Computed values

When tetragonal RhIn₄ [#123] is calculated with LDA, the volume of the conventional unit cell is 116.1 Å³ and the number of atoms in the cell is 5.
When monoclinic Sc₃Ta₂NbC₆ [#12] is calculated with SevenNet-l3i5 (machine-learned potential), the volume of the conventional unit cell (24 atoms) is 285.2 Å³.
When BaY3Si2 [P21/m] is calculated with r2SCAN, the volume of the conventional unit cell (12 atoms) is 340.0 Å³ and the volume per atom is 28.33 Å³.
When hexagonal WMoSe₂Te₂ [#187] is calculated with r2SCAN+D3(BJ), the volume of the conventional unit cell is 137.1 Å³ and the number of formula units Z is 1.
When tetragonal Rb₄NaAgLi₂Te₄ [#121] is calculated with TPSSh, the volume of the conventional unit cell is 823.0 Å³ and the number of formula units Z is 2.
We ran PBE on WC-type NbN [P-6m2] and found that its volume of the conventional unit cell is 21.73 Å³ and its number of atoms in the cell is 2.
We ran HSE06+D3 on hexagonal V₂GeC [#194] and found that its volume of the conventional unit cell (8 atoms) is 88.08 Å³.
When tetragonal CuTlS₂ [#115] is calculated with PBEsol, the volume of the conventional unit cell is 87.24 Å³ and the number of formula units Z is 1.